DFT results

Compound & Space group & System & Method & Remark & Result \\
\hline
orthorhombic Ca$_{3}$SiS & No. 74 & - & PBEsol & - & formation energy -1.03 eV atom⁻¹ \\
monoclinic BaB$_{2}$Se$_{4}$ & No. 9 & Nd at the Ba position & r2SCAN+rVV10 with HSE06 band edges & - & E$_{ZPL}$ (hole capture, initial charge 0) 2.08 eV; structural relaxation energy after a defect of charge 0 captures a hole 0.85 eV; average vibrational quantum for hole capture by a center of charge 0 38 meV; classical activation barrier to radiationless hole capture at a centre of charge 0 0.45 eV; peak emission energy E$_{em}$ for hole capture at charge 0 (if radiative) 1.23 eV; full width at half maximum of the emission band at room temperature for hole capture at charge 0 0.53 eV \\
orthorhombic NiPtCuAl$_{3}$ & No. 25 & - & LAK & - & DOS within ~0.2 eV of E$_{F}$ 0.413 states/eV per atom \\
monoclinic K$_{3}$AcNp$_{2}$S$_{6}$ & No. 12 & - & HSE06 & - & theoretical minimum direct energy gap 1.97 eV \\
hexagonal TaWSSe$_{3}$ & No. 187 & vanadium at the Ta position, 1 of 6 replaced & HSE06 & - & DOS within ~0.4 eV of E$_{F}$ 0.139 states/eV per atom; spin polarization near the Fermi level 0.84 %; total magnetization of the cell 0.414 Bohr magnetons; largest local magnetic moment (spin contribution) 1.787 Bohr magnetons \\
trigonal Sr$_{3}$TiAl$_{2}$O$_{9}$ & No. 164 & - & r2SCAN & - & formation energy -3.06 eV atom⁻¹ \\
(10$\bar{1}$) monoclinic GeAsTe$_{3}$ surface & No. 11 & Te termination above Te and Ge & r2SCAN+rVV10 & - & isotropic surface stress f (tensile positive) 0.2 N/m \\
hexagonal MgMoN$_{2}$ & No. 194 & C at the N position, in the growth limit that most favours this defect & r2SCAN with HSE06 band edges & - & midgap formation energy 0.21 eV \\
RuSi & Immm & - & r2SCAN & - & plasma frequency 4.2 eV; Fermi-surface rms of the electron group velocity 0.49 ×10⁶ m/s; total DOS at the Fermi level (both spins) 0.36 per eV per atom; electron-phonon interaction constant λ$_{el}$-ph 0.30; transport electron-phonon coupling constant 0.32; phonon energy at which the cumulative transport electron-phonon coupling reaches half its total 22 meV \\
ZrTe5 & Cmcm & +1.5% uniaxial strain along [001], other dimensions held & PET-MAD-S 1.6+D3(BJ) (machine-learned potential) & - & elastic strain energy 1.370 meV/atom; applied uniaxial stress (σ > 0 for tension) 0.850 GPa \\
Ti8W7 & P42/mnm & - & r2SCAN & - & bulk modulus K 197 GPa \\
interface of GaP0.5625As0.4375 with AlP0.875As0.125 (substrate: GaP0.5625As0.4375(001)) & - & - & HSE06+SOC & - & E$_{c}$(AlP0.875As0.125) - E$_{c}$(GaP0.5625As0.4375) -0.668 eV; E$_{v}$(GaP0.5625As0.4375) - E$_{v}$(AlP0.875As0.125) 0.742 eV; theoretical energy gap of GaP0.5625As0.4375 2.023 eV; theoretical energy gap of AlP0.875As0.125 2.096 eV \\
tetragonal Ca$_{3}$ScPd$_{4}$ & No. 123 & - & r2SCAN & - & 3d-projected electron count per Sc site in the occupied bands 1.7; scandium 3d band centre (filled states only, Fermi level at zero) -2.45 eV; 4d-projected electron count per Pd site in the occupied bands 9.6; palladium 4d band centre (filled states only, Fermi level at zero) -2.99 eV \\
monoclinic Sc$_{6}$PtGe$_{2}$Se$_{3}$ & No. 12 & - & r2SCAN & - & nearest-neighbour Sc–Ge distance 2.70 angstrom; nearest-neighbour Sc–Pt distance 2.70 angstrom; nearest-neighbour Sc–Se distance 2.77 angstrom \\
La2Cu3Ge5 & Ibam & - & r2SCAN & - & Drude plasma frequency 4.43 eV; root-mean-square Fermi velocity 7.15 ×10⁵ m/s; λ × ρ$_{0}$ 19.0 ×10⁻¹⁶ Ω m²; lowest plasma frequency ω$_{p}$ 3.15 eV; largest principal plasma frequency 5.00 eV; ρλ product along the best axis 15.1 ×10⁻¹⁶ Ω m² \\
(111) wolframite-type nickel(II) molybdate surface & - & O termination above O and O & r2SCAN+U & - & sphere-integrated magnetic moment of the topmost nickel atoms 1.64 Bohr magnetons \\
(010) monoclinic Al$_{5}$As$_{3}$S$_{3}$ surface & No. 8 & - & r2SCAN & - & VBM depth below vacuum 6.04 eV \\
monoclinic Na$_{3}$Ce$_{2}$InS$_{6}$ & No. 12 & - & r2SCAN & - & E$_{hull}$ 36 meV/atom; cohesive energy E$_{c}$ 4.34 eV atom⁻¹; volumetric mass density 3.84 g/cm^3 \\
rhombohedral Ti$_{2}$Ru$_{3}$As$_{2}$ & No. 160 & temp. 600 K & r2SCAN & - & phonon thermal conductivity 5.4 W m-1 K-1; isotopically pure lattice thermal conductivity 5.5 W m-1 K-1; κ$_{L}$ at 100 nm grain size 4.3 W m-1 K-1; thermal diffusivity of the lattice 2.0 mm²/s; C$_{V}$ 2.70 MJ/(m³ K); specific-heat-weighted anharmonic phonon linewidth in percent of frequency 1.2 \\
orthorhombic CaScGaS$_{4}$ & No. 74 & - & r2SCAN & - & conduction-band effective mass 0.28 m_e \\
rhombohedral Mn$_{3}$GaVSe$_{8}$ & No. 160 & - & r2SCAN & - & rms displacement of Se along c at 298 K 0.110 angstrom; rms displacement of Se perpendicular to c at 298 K 0.113 angstrom \\
Li2RuTeO6 & Pnn2 & - & r2SCAN & - & Curie transition temperature 49 K; mean-field transition temperature T$_{MF}$ 90 K; Weiss temperature 90 K; spin-wave bandwidth 42 meV; spin-wave exchange stiffness D 49 meV Å²; exchange stiffness 0.38 pJ/m \\
triclinic C$_{15}$H$_{11}$BrO$_{2}$S & No. 2 & - & r2SCAN+rVV10 & - & nearest-neighbour C–H distance 1.08 angstrom; nearest-neighbour C–O distance 1.37 angstrom; d$_{NN}$(C–C) 1.38 angstrom; nearest-neighbour O–S distance 1.50 angstrom; nearest-neighbour C–Br distance 1.90 angstrom \\
rhombohedral BaCuGe$_{2}$ & No. 166 & - & PET-OMat-S (machine-learned potential) & - & lowest optical phonon frequency at Γ (imaginary shown as negative) 90.54 cm^-1 \\
triclinic C$_{14}$H$_{12}$Co$_{3}$N$_{2}$O$_{12}$ & No. 2 & temp. 300 K & r2SCAN+rVV10 & - & phonon thermal conductivity 2.9 W m-1 K-1; isotopically pure lattice thermal conductivity 2.9 W m-1 K-1; κ$_{L}$ at 100 nm grain size 2.4 W m-1 K-1; thermal diffusivity of the lattice 1.4 mm²/s; C$_{V}$ 2.13 MJ/(m³ K); specific-heat-weighted anharmonic phonon linewidth in percent of frequency 4.7 \\
Cu2ZnSiSe4 & Pmn21 & interstitial H, in the growth that favours it most & r2SCAN with HSE06 band edges & - & formation energy (charge +1, Fermi level at VBM) 1.25 eV; formation energy (charge -1, Fermi level at VBM) 2.60 eV \\
trigonal ordered Ba$_{0.5}$Ca$_{0.5}$MgGe & No. 164 & temp. 300 K & r2SCAN & metallic, and in good metals electrons carry most of the heat; the lattice part leaves out scattering by electrons, so may be too high & lattice thermal conductivity along the a axis 1.4 W m-1 K-1; κ$_{ph}$ ∥ b 1.4 W m-1 K-1; LTC along the c-axis 0.72 W m-1 K-1 \\
monoclinic LiMnIn$_{4}$S$_{8}$ & No. 8 & - & r2SCAN & - & theoretical bandgap energy 0.00 eV \\
rhombohedral potassium fluoroboratoberyllate & No. 167 & - & r2SCAN & - & EFG tensor eigenvalue V$_{zz}$ for O 5.94 ×10²¹ V/m²; η$_{Q}$(O) 0.62; O NQCC (absolute value) 3.68 MHz; max. NQR freq. (O) 1.03 MHz; EFG tensor eigenvalue V$_{zz}$ for F 5.17 ×10²¹ V/m²; η$_{Q}$(F) 0.00 \\
cubic lanthanum nitride (100) grown on tetragonal Sr$_{2}$ZnN$_{2}$ (001) & - & - & r2SCAN+rVV10 & - & ideal work of separation (W$_{sep}$) 1.79 J/m2; shortest nearest-neighbor distance across the interface 2.55 angstrom; interfacial dipole energy 1.52 eV \\
Ca4Fe9O17 & P1 & - & r2SCAN+U & - & bulk modulus K 145 GPa \\
Cu2CdSiSe3S & Cm & - & r2SCAN & - & Kurtz–Perry effective second-harmonic generation coefficient d$_{KP}$ 23.7 pm/V; maximum SHG coefficient d for parallel pump and harmonic polarizations 41.7 pm/V; Miller's rule coefficient Δ 0.069 pm/V \\